First-principles data

InGaAl2O6 (Cm, #8) was studied in PBE+D3(BJ), where its unit cell volume equals 216.1 Å³ and its number of formula units Z equals 2. Within r2SCAN, Ba2DyCu2CoO7 (Pmmm, #47) is found to have a unit cell volume (13 atoms) of 173.3 Å³. Within LDA, anatase-type SnO2 (I41/amd) is found to have a unit cell volume (Z = 4) of 159.5 Å³. Within r2SCAN, BiIn2S4 (P4/nnc, #126) is found to have a unit cell volume (28 atoms) of 791.3 Å³. Within r2SCAN, ScHfIrPd (F-43m, #216) is found to have a unit cell volume (16 atoms) of 279.3 Å³. RhCo2Pt3 (P4/mmm, #123) was studied in MACE-MPA-0 (machine-learned potential), where its unit cell volume (Z = 1) equals 84.30 Å³. Within PET-OMat-S (machine-learned potential), Cs2KLaF6 (Fm-3m, #225) is found to have a unit cell volume (Z = 4) of 956.8 Å³. CuAu-ordered Ga0.5Al0.5N was studied in PET-OMat-S (machine-learned potential), where its unit cell volume (4 atoms) equals 44.76 Å³. Within r²SCAN+U, TiVO3 (R32) is found to have a unit cell volume (hexagonal axes) of 311.4 Å³, a number of atoms in the cell of 30 and a volume per atom of 10.38 Å³. Within r2SCAN, SrBiO3 (R3, #146) is found to have a unit cell volume (hexagonal axes, 30 atoms) of 492.9 Å³. IrO2 (P42/mnm) was studied in r²SCAN+rVV10, where its unit cell volume (6 atoms) equals 63.18 Å³. Al2In4PAs5 (P1, #1) was studied in HSE06, where its unit cell volume (12 atoms) equals 310.9 Å³ and its volume per atom equals 25.91 Å³. Within r²SCAN+SOC, SiGe4C (P3m1, #156) is found to have a unit cell volume of 112.4 Å³ and a number of formula units Z of 1. Ra4SrO5 (R-3m, #166) was studied in HSE06, where its unit cell volume (hexagonal axes, Z = 3) equals 659.7 Å³. Within r2SCAN, YCo (I41/amd) is found to have a unit cell volume of 335.7 Å³ and a number of atoms in the cell of 16. Within PET-OMat-S (machine-learned potential), Li2MgI4 (Cmmm, #65) is found to have a unit cell volume (14 atoms) of 438.8 Å³. Within HSE06, AuAg4Zn4 (I4/mmm, #139) is found to have a unit cell volume of 293.2 Å³ and a number of formula units Z of 2. Ce2Al2Sn (Cmcm) was studied in r2SCAN, where its unit cell volume (20 atoms) equals 542.8 Å³. Zr8Co3Ni (P422, #89) was studied in EAM (force field), where its unit cell volume (Z = 1) equals 216.8 Å³ and its volume per atom equals 18.07 Å³. WRuCo (P63/mmc, #194) was studied in PBEsol, where its unit cell volume equals 77.79 Å³ and its number of formula units Z equals 2. Within r2SCAN, Ac2MoO6 (I41/acd, #142) is found to have a unit cell volume of 1179 Å³ and a number of formula units Z of 8. SiS2 (Pna21, #33) was studied in PBEsol, where its unit cell volume (12 atoms) equals 257.5 Å³. WS3 (P6/mmm) was studied in PBE, where its unit cell volume (Z = 3) equals 334.6 Å³ and its volume per atom equals 27.89 Å³. Within r²SCAN+rVV10, Sc5PbB8Bi (P3m1, #156) is found to have a unit cell volume of 200.1 Å³ and a number of formula units Z of 1. H12CrP4Cl2I (C2/m, #12) was studied in PBEsol, where its unit cell volume (40 atoms) equals 709.9 Å³. Within PBE, Ag2MnF6 (P-3m1, #164) is found to have a unit cell volume of 120.0 Å³ and a number of atoms in the cell of 9. Within rVV10, V2BC (Amm2) is found to have a unit cell volume (Z = 2) of 70.25 Å³. Within PET-OMat-S (machine-learned potential), Mn3Fe (P63/mmc, #194) is found to have a unit cell volume (Z = 2) of 85.52 Å³ and a volume per atom of 10.69 Å³. K3W2Cl9 (P63/m) was studied in HSEsol, where its unit cell volume (28 atoms) equals 718.8 Å³. MgCd2Tl (Fm-3m) was studied in r2SCAN, where its unit cell volume (Z = 4) equals 387.4 Å³. TlFeMo2O8 (Pnma, #62) was studied in r²SCAN+U+rVV10, where its unit cell volume (Z = 4) equals 710.4 Å³. Within HSEsol, Ge38BiSb7I8 (R3, #146) is found to have a unit cell volume (hexagonal axes, 162 atoms) of 3813 Å³.